| formula | space group | functional | result |
|---|---|---|---|
| Mn5MgO9F | P1 | r2SCAN+U | C45 1.7 GPa; C46 -0.4 GPa; C56 19.8 GPa |
| LaVO4 | I41/a | r2SCAN | C11 201 GPa; C12 115 GPa; C13 99.8 GPa; C33 188 GPa; C44 50.9 GPa; C66 59.6 GPa |